Calculated properties

Within DFT (PBE), Rb3NbSe4 [I-43m] is found to have a unit-cell volume (Z = 2) of 604.0 Å³.
BaPbSn2O6 [R32] was studied in DFT (r2SCAN), where its unit-cell volume (hexagonal axes) equals 415.8 Å³, its number of atoms in the cell equals 30 and its volume per atom equals 13.86 Å³.
Within PET-OMat-S (machine-learned potential), Ag3BiS3 [R3c] is found to have a unit-cell volume (hexagonal axes) of 993.5 Å³ and a number of atoms in the cell of 42.
Zr3RhPt2ZnIn2 [Amm2] was studied in DFT (r2SCAN), where its unit-cell volume (18 atoms) equals 334.6 Å³ and its volume per atom equals 18.59 Å³.
β-K2SO4-type Tl2SeO4 was studied in DFT (LDA) (remark: it relaxed far from the starting structure), where its unit-cell volume equals 484.4 Å³, its number of atoms in the cell equals 28 and its volume per atom equals 17.30 Å³.
CuHg2BSe4 [I-42m] was studied in r²SCAN+rVV10, where its unit-cell volume (16 atoms) equals 357.3 Å³.
V2FeIr [P-4m2] was studied in DFT (r2SCAN), where its unit-cell volume equals 211.5 Å³, its number of formula units Z equals 4 and its volume per atom equals 13.22 Å³.
Within hybrid DFT (HSE06), 2H-SiC [P63mc] is found to have a unit-cell volume (4 atoms) of 41.14 Å³.
Within DFT (PBEsol), Ni2Cu [P-3m1] is found to have a unit-cell volume (12 atoms) of 128.2 Å³.
Within PET-OMat-S+D3(BJ) (machine-learned potential), GeSi2O6 [C222] is found to have a unit-cell volume of 264.4 Å³, a number of atoms in the cell of 18 and a volume per atom of 14.69 Å³.
La2Pd5Cu5 [Cmmm] was studied in DFT (r2SCAN), where its unit-cell volume (24 atoms) equals 406.1 Å³.
C14 CaMg2 was studied in DFT (r2SCAN), where its unit-cell volume equals 339.2 Å³, its number of atoms in the cell equals 12 and its volume per atom equals 28.27 Å³.
Within r²SCAN+rVV10, Cs3Dy2YTe6 [C2/m] is found to have a unit-cell volume of 929.3 Å³, a number of atoms in the cell of 24 and a volume per atom of 38.72 Å³.
W2CoB2 [Immm] was studied in MACE-MPA-0 (machine-learned potential), where its unit-cell volume equals 104.1 Å³ and its number of atoms in the cell equals 10.
Bi3(TeO6)(BO3) [P6_3] was studied in DFT (LDA), where its unit-cell volume (Z = 2) equals 375.2 Å³.
Within DFT (r2SCAN), InGaAl2S6 [R3] is found to have a unit-cell volume (hexagonal axes) of 557.7 Å³ and a number of atoms in the cell of 30.
InGaSeTe [P4/mmm] was studied in DFT (PBE), where its unit-cell volume (4 atoms) equals 106.3 Å³.
Within PET-OMat-S+D3(BJ) (machine-learned potential), Hg4ZnSe2Te3 [R3m] is found to have a unit-cell volume (hexagonal axes) of 944.0 Å³ and a number of formula units Z of 3.
CsCoUS3 [Cmcm] was studied in r²SCAN+rVV10, where its unit-cell volume equals 620.4 Å³ and its number of formula units Z equals 4.
TiZn2Ge [P4/mmm] was studied in SCAN+rVV10, where its unit-cell volume (Z = 1) equals 57.49 Å³.
Within DFT (r2SCAN), NiZnAl4 [I4_1/amd] is found to have a unit-cell volume (24 atoms) of 384.0 Å³.
Within hybrid DFT (HSE06), MgCr3VS8 [R3m] is found to have a unit-cell volume (hexagonal axes) of 733.6 Å³ and a number of atoms in the cell of 39.
RbAlCrF6 [Imma] was studied in r²SCAN+U, where its unit-cell volume (Z = 4) equals 514.1 Å³ and its volume per atom equals 14.28 Å³.
Within Stillinger-Weber (force field), ordered CdS0.25Te0.75 [R3m] is found to have a unit-cell volume (hexagonal axes) of 756.4 Å³ and a number of atoms in the cell of 24.
monoclinic KClO3 [P21/m] was studied in HSE06+D3, where its unit-cell volume equals 167.5 Å³ and its number of atoms in the cell equals 10.
CoRuGeSi [P4mm] was studied in DFT (LDA), where its unit-cell volume (4 atoms) equals 49.94 Å³ and its volume per atom equals 12.48 Å³.
Hf2Y [R-3m] was studied in PET-MAD-S 1.6 (machine-learned potential), where its unit-cell volume (hexagonal axes) equals 226.1 Å³, its number of atoms in the cell equals 9 and its volume per atom equals 25.12 Å³.
MS2-LiB [P6_3/mmc] was studied in DFT (r2SCAN), where its unit-cell volume (8 atoms) equals 91.36 Å³.
Within DFT (r2SCAN), CsRbSn2O3 [R-3m] is found to have a unit-cell volume (hexagonal axes, 21 atoms) of 527.0 Å³.
Within optB86b-vdW, orthorhombic Sr2Ge [Pnma] is found to have a unit-cell volume (12 atoms) of 393.7 Å³ and a volume per atom of 32.81 Å³.
Within DFT (PBE), In2GaAl3P3N3 [Cm] is found to have a unit-cell volume (Z = 2) of 404.2 Å³.
In3Se2 [R-3m] was studied in r²SCAN+rVV10, where its unit-cell volume (hexagonal axes, 15 atoms) equals 395.2 Å³.